We ran r²SCAN on Au6InGa (space group #123) and found that its resistivity times mean free path along worst axis is 10.0 ×10⁻¹⁶ Ω m².
When YCuAu (space group #187) is calculated with r²SCAN, the resistivity times mean free path along worst axis is 16.7 ×10⁻¹⁶ Ω m².
We ran r²SCAN on Cu6GeTaS8 (space group #186) and found that its resistivity times mean free path along worst axis is 62.6 ×10⁻¹⁶ Ω m².
We ran r²SCAN on TiVNi6 (space group P-6m2) and found that its resistivity times mean free path along worst axis is 27.0 ×10⁻¹⁶ Ω m² and its spin polarisation of current is 32 %.
When Cr3O5 (space group #15) is calculated with r2SCAN+U, the resistivity times mean free path along worst axis is 600 ×10⁻¹⁶ Ω m² and the spin polarisation of current is 100 %.
When YMg4Pt2 (space group #136) is calculated with r²SCAN, the resistivity times mean free path along worst axis is 17.7 ×10⁻¹⁶ Ω m².
We ran r²SCAN on Sr2IrPt3As4 (space group #115) and found that its resistivity times mean free path along worst axis is 43.9 ×10⁻¹⁶ Ω m² and its spin polarisation of current is 12 %.
We ran r²SCAN on Y2Pd3AgAl4 (space group #115) and found that its resistivity times mean free path along worst axis is 18.8 ×10⁻¹⁶ Ω m².
We ran r²SCAN on MnCoSb (space group #129) and found that its resistivity times mean free path along worst axis is 18.0 ×10⁻¹⁶ Ω m² and its spin polarisation of current is 86 %.
We ran r²SCAN on CaSc2MgZn4 (space group #166) and found that its resistivity times mean free path along worst axis is 14.1 ×10⁻¹⁶ Ω m².
When In2BiSe (space group #141) is calculated with r2SCAN+rVV10, the resistivity times mean free path along worst axis is 23.9 ×10⁻¹⁶ Ω m².
We ran r²SCAN on YPdGa6 (space group #123) and found that its resistivity times mean free path along worst axis is 30.7 ×10⁻¹⁶ Ω m².
We ran r²SCAN on Zr3Ti (space group #63) and found that its resistivity times mean free path along worst axis is 25.8 ×10⁻¹⁶ Ω m².
When Sc6Ag2Al (space group #71) is calculated with r²SCAN, the resistivity times mean free path along worst axis is 33.1 ×10⁻¹⁶ Ω m² and the spin polarisation of current is 19 %.
When Y3Pd2Ag3 (space group P-62m) is calculated with r²SCAN, the resistivity times mean free path along worst axis is 15.9 ×10⁻¹⁶ Ω m².
When Zn2AlTe4 (space group #111) is calculated with r2SCAN+rVV10, the resistivity times mean free path along worst axis is 29.1 ×10⁻¹⁶ Ω m².
We ran r²SCAN on Mg3Pt2 (space group #164) and found that its resistivity times mean free path along worst axis is 13.3 ×10⁻¹⁶ Ω m².
We ran r²SCAN on Co2Pd (space group #62) and found that its resistivity times mean free path along worst axis is 13.1 ×10⁻¹⁶ Ω m² and its spin polarisation of current is 79 %.
We ran r²SCAN on Hf2PdZn6 (space group #164) and found that its resistivity times mean free path along worst axis is 20.3 ×10⁻¹⁶ Ω m².
We ran r²SCAN on CrRu6Ir2 (space group #12) and found that its resistivity times mean free path along worst axis is 11.4 ×10⁻¹⁶ Ω m².
We ran r²SCAN on Cu5AuZn7 (space group #44) and found that its resistivity times mean free path along worst axis is 13.8 ×10⁻¹⁶ Ω m².
When Mo2Ga (space group I4/mmm) is calculated with r²SCAN, the resistivity times mean free path along worst axis is 9.83 ×10⁻¹⁶ Ω m².
We ran r²SCAN on YNiZnGe2 (space group I-4m2) and found that its resistivity times mean free path along worst axis is 24.4 ×10⁻¹⁶ Ω m².
When Ba2Ag6ZnSn (space group R-3m) is calculated with r²SCAN, the resistivity times mean free path along worst axis is 29.4 ×10⁻¹⁶ Ω m².